First-principles data

formula; symmetry; functional; M_tot per f.u. [μ_B]
cubic Fe3Si (triiron silicide); Fm-3m; r²SCAN; 6.55
tetragonal RbMnP; P4/nmm; LDA; 0.00
monoclinic Sr2CuPdO4; P2_1/m; r²SCAN; 0.00
BaReCl6; R-3; r2SCAN+rVV10; 0.00
orthorhombic InBr (indium(I) bromide); Cmcm; r2SCAN+rVV10; 0.00
rhombohedral Tl3PS4 (thallium tetrathiophosphate); R3m; r2SCAN+rVV10; 0.00
monoclinic CuCd2InS4; Cm; HSE06; 0.00
tetragonal Cd2GeO4 (cadmium orthogermanate); I4/mmm; HSE06; 0.00
orthorhombic Mg2(PO4)Cl; Pna2_1; r²SCAN; 0.00
orthorhombic Sr2LaAlO5; Pbcm; r²SCAN; 0.00
spinel CoCr2O4; Fd-3m; vdW-DF2; 3.00
La2AuO2F3; P-3m1; HSE06; 0.00
monoclinic CaLa2ZrO6; P2_1/c; r²SCAN; 0.00
orthorhombic Ti3CAs; Cmcm; r²SCAN; 0.00
rhombohedral CdZnSeS; R3m; r²SCAN; 0.00
monoclinic Y2Bi4S9; C2/m; HSE06+D3; 0.00